DFT results

According to PBEsol, zinc-blende SiGe in F-43m has a cell volume V (8 atoms) of 171.6 Å³ and a volume per atom of 21.45 Å³.
According to r2SCAN+U, Pu2SeF4 in R-3m has a cell volume V (hexagonal axes, Z = 3) of 335.6 Å³.
At the LDA level, NaTl in Fd-3m shows a cell volume V of 391.9 Å³ and a number of atoms in the cell of 16.
At the r2SCAN+rVV10 level, MgAlPO in P2 shows a cell volume V of 1220 Å³ and a number of formula units Z of 20.
At the r²SCAN level, CoPa2ZrS5 in Cmc21 shows a cell volume V (36 atoms) of 672.1 Å³.
At the r2SCAN+rVV10 level, TlPuS2 in P63/mmc shows a cell volume V (8 atoms) of 215.4 Å³.
According to r2SCAN+rVV10, CsNaO in Pmn21 has a cell volume V (Z = 2) of 134.5 Å³ and a volume per atom of 22.42 Å³.
According to SevenNet-l3i5 (machine-learned potential), SrMg2F6 in P-3m1 has a cell volume V (Z = 1) of 112.5 Å³.
At the rev-vdW-DF2 level, Bi2S3 in R-3m shows a cell volume V (hexagonal axes) of 396.3 Å³, a number of atoms in the cell of 15 and a volume per atom of 26.42 Å³.
According to PBEsol, LuTaO4 in I41/a has a cell volume V of 281.6 Å³, a number of formula units Z of 4 and a volume per atom of 11.73 Å³.
At the r²SCAN level, Li3Mg2Ni2 in R-3m shows a cell volume V (hexagonal axes, Z = 3) of 304.7 Å³.
At the r²SCAN level, La4Ni3O12 in R-3 shows a cell volume V (hexagonal axes) of 658.4 Å³ and a number of formula units Z of 3.
According to r²SCAN, CsRuO3 in Pmmn has a cell volume V of 360.2 Å³ and a number of formula units Z of 4.
At the r²SCAN level, Tl2Sc6Sb3Se6 in P-31m shows a cell volume V (17 atoms) of 463.4 Å³.
According to r²SCAN, RePO5 in C2/c has a cell volume V (Z = 8) of 819.3 Å³.
According to r²SCAN, Li3La2V4O12 in P42/mmc has a cell volume V of 457.0 Å³ and a number of formula units Z of 2.
According to PET-MAD-S 1.6+D3(BJ) (machine-learned potential), SiMoN2F4 in Amm2 has a cell volume V (16 atoms) of 227.0 Å³ and a volume per atom of 14.19 Å³.
According to r²SCAN, Ba3SrTi4O12 in I4mm has a cell volume V (40 atoms) of 508.4 Å³.
At the GAM level, TiNb2Fe2Pd in I4mm shows a cell volume V (24 atoms) of 351.0 Å³.
At the r²SCAN level, YLuSi2O7 in C2 shows a cell volume V (Z = 2) of 282.0 Å³.
At the MS-B86bl level, CaPtP in P63/mmc shows a cell volume V of 122.2 Å³ and a number of atoms in the cell of 6.
According to PBEsol, MoRu2Ni in P4/mmm has a cell volume V of 52.18 Å³ and a number of atoms in the cell of 4.
At the HSE06 level, Ta2CuCS2 in P3m1 shows a cell volume V of 87.57 Å³ and a number of atoms in the cell of 6.
According to WC, HfTiN2O in I4mm has a cell volume V (Z = 2) of 156.0 Å³ and a volume per atom of 15.60 Å³.